r²SCAN+rVV10 run on Rb2Th2S5 (space group Cmce) finished: cell volume (36 atoms) = 986.4 Å³
r2SCAN meta-GGA run on La2AgSBr5 (space group Pm) finished: cell volume (9 atoms) = 247.6 Å³
PET-OMat-S (machine-learned potential) run on tetragonal CdPtPd2 (space group P4/mmm, #123) finished: cell volume = 65.48 Å³, number of formula units Z = 1
GGA-PBEsol run on tetragonal ZrTiS4 (space group I-4m2, #119) finished: cell volume = 253.0 Å³, number of formula units Z = 2
rigid-ion Morse (force field) run on titania(B) (remark: doubtful: it relaxed to a cell whose proportions differ from the given one's by over 8%) finished: cell volume (24 atoms) = 294.1 Å³
r2SCAN meta-GGA run on rhombohedral Ru34AlO2 (space group R-3m, #166) finished: cell volume (hexagonal axes) = 1455 Å³, number of formula units Z = 3
r²SCAN+U run on monoclinic MgMnSi2O6 (space group C2/c, #15) finished: cell volume = 436.4 Å³, number of formula units Z = 4
GGA-PBEsol run on AuZrP2 (space group P4/nmm) finished: cell volume = 132.4 Å³, number of formula units Z = 2, volume per atom = 16.55 Å³
r2SCAN meta-GGA run on rhombohedral SnGe3Te4 (space group R3m, #160) finished: cell volume (hexagonal axes) = 710.0 Å³, number of atoms in the cell = 24
r2SCAN meta-GGA run on V3Si (space group P63/mmc) finished: cell volume (Z = 2) = 104.8 Å³
r2SCAN meta-GGA run on cubic BiMg2O4 (space group Fd-3m, #227) finished: cell volume (56 atoms) = 688.2 Å³
r2SCAN meta-GGA run on VRu2Zn (space group Immm) finished: cell volume = 105.9 Å³, number of atoms in the cell = 8